Compound	Space group	Functional	Result
Au2LaSi2	#139	HSE06	conventional cell volume 200.5 Å³; number of formula units Z 2; volume per atom 20.05 Å³
ordered ZnS0.2Te0.8	#44	PBEsol	conventional cell volume (20 atoms) 519.2 Å³
AlGaO6W	#102	r2SCAN+rVV10	conventional cell volume 178.4 Å³; number of atoms in the cell 18; volume per atom 9.910 Å³
NbTaC2	P4/mmm	PET-OMat-S (machine-learned potential)	conventional cell volume 45.31 Å³; number of atoms in the cell 4; volume per atom 11.33 Å³
Pt3Sb5Ti	#4	r2SCAN+rVV10	conventional cell volume (Z = 4) 800.3 Å³; volume per atom 22.23 Å³
BiClO2Sr	#11	PBEsol	conventional cell volume 214.1 Å³; number of atoms in the cell 10; volume per atom 21.41 Å³
Ti2Se5S	Pm	rev-vdW-DF2	conventional cell volume 165.4 Å³; number of atoms in the cell 8; volume per atom 20.67 Å³
AcHS	#129	r2SCAN	conventional cell volume (Z = 2) 121.8 Å³
BaINaO6Sr	#216	PBEsol	conventional cell volume (Z = 4) 566.0 Å³
NiAuSn8	C222	PBE	conventional cell volume (Z = 2) 497.8 Å³
InGa3Al2As6	C2	PET-OMat-S+D3(BJ) (machine-learned potential)	conventional cell volume (24 atoms) 569.3 Å³
Ag2LiMgSc8Zn4	#10	r2SCAN	conventional cell volume 314.5 Å³; number of formula units Z 1
CaGa2Zn	#63	PBEsol	conventional cell volume (Z = 4) 300.8 Å³
Na2O	Fm-3m	r2SCAN+rVV10	conventional cell volume (Z = 4) 163.7 Å³; volume per atom 13.64 Å³
B3In2O9Y	#15	HSE06	conventional cell volume (60 atoms) 618.0 Å³
Cd2Mg3Se6Zn	#115	BEEF-vdW	conventional cell volume 332.4 Å³; number of formula units Z 1; volume per atom 27.70 Å³
Ag2Ti	#191	PBEsol	conventional cell volume 49.34 Å³; number of formula units Z 1; volume per atom 16.45 Å³
C3I3N3	R-3c	SevenNet-0+D3(BJ) (machine-learned potential)	conventional cell volume (hexagonal axes, 54 atoms) 1077 Å³
MgAl2SnO6	R3	MACE-MPA-0 (machine-learned potential)	conventional cell volume (hexagonal axes) 302.3 Å³; number of atoms in the cell 30; volume per atom 10.08 Å³
AsO5Ta	#85	r2SCAN	conventional cell volume 173.5 Å³; number of formula units Z 2
Bi3Ga3InP	#25	PET-MAD-S 1.6 (machine-learned potential)	conventional cell volume 241.0 Å³; number of atoms in the cell 8
perovskite lanthanum tungsten nitride	-	PBEsol	conventional cell volume (hexagonal axes, 30 atoms) 379.6 Å³
CoFeGe4Y2	#1	SevenNet-0 (machine-learned potential)	conventional cell volume (Z = 3) 434.6 Å³
Cd2KO3Rb	#166	r2SCAN	conventional cell volume (hexagonal axes, 21 atoms) 579.6 Å³